Computed values

| crystal | symmetry | functional | result |
|---|---|---|---|
| Sc4HfN4 | R-3m | DFT (r2SCAN) | conventional cell volume (hexagonal axes) 349.1 Å³; number of formula units Z 3 |
| Zn2SnGeO6 | C2/m | DFT (PBEsol) | conventional cell volume (20 atoms) 229.4 Å³ |